When CsSrP (P4/nmm) (gap: HSE06, wavelength: 589, thickness: 500) is calculated with r²SCAN with independent particles and HSE06's gap, the spread of the onset of absorption between polarisations is 0.44 eV, the absorption coefficient at 589 nm is 0.74 per μm, the limiting solar efficiency of a film 500 nm thick is 16.5 % and the electronic permittivity by independent particles is 5.54.